r2SCAN+rVV10 run on BrOY (R-3m) finished: direction-averaged hole mass mh (harmonic mean) = 2.477 m₀
BEEF-vdW run on LN-type O3SnZn, +1.5% equibiaxial strain in (11-20), other strain components zero (remark: doubtful) finished: direction-averaged hole mass mh (harmonic mean) = 2.897 m₀
r2SCAN+rVV10 run on C14H6Mn2O6 (P-1), at 1.5 GPa (remark: doubtful) finished: direction-averaged hole mass mh (harmonic mean) = 9.294 m₀
DFT (PBEsol) run on Br6LiRb2Rh (P-3m1) (remark: doubtful) finished: direction-averaged hole mass mh (harmonic mean) = 2.363 m₀
PBEsol+D3(BJ) run on AlAsHgSe (R3m) finished: direction-averaged hole mass mh (harmonic mean) = 0.101 m₀, isotropic shear modulus μ (Hill approximation) = 23.96 GPa, E_VRH = 64.21 GPa, C11 = 98.66 GPa, C12 = 46.68 GPa
optB88-vdW run on WO3 (P-421m), -1.6% uniaxial strain along [001] (remark: doubtful) finished: direction-averaged hole mass mh (harmonic mean) = 1.745 m₀
EV93 run on C4Cl4S3 (P-1), at a pressure of 1 GPa finished: direction-averaged hole mass mh (harmonic mean) = 3.839 m₀
LAK run on In2MgN4Si (I-42m), +1.6% equibiaxial strain in (001) finished: direction-averaged hole mass mh (harmonic mean) = 0.914 m₀
DFT (PBEsol) run on Hf2Ni4Sb4Zr (I-42m) finished: direction-averaged hole mass mh (harmonic mean) = 0.586 m₀, isotropic shear modulus μ (Hill approximation) = 69.30 GPa, E_VRH = 175.1 GPa, C11 = 225.4 GPa, C12 = 75.57 GPa, C13 = 72.93 GPa
r2SCAN meta-GGA run on BiCsNa2 (Fm-3m) finished: direction-averaged hole mass mh (harmonic mean) = 0.177 m₀, isotropic shear modulus μ (Hill approximation) = 8.56 GPa, E_VRH = 21.99 GPa, C11 = 35.91 GPa, C12 = 7.51 GPa
r2SCAN meta-GGA run on BiLuO4 (P21/c) finished: direction-averaged hole mass mh (harmonic mean) = 3.150 m₀
AM05 run on Mg4N6NbTa (C2) finished: direction-averaged hole mass mh (harmonic mean) = 0.497 m₀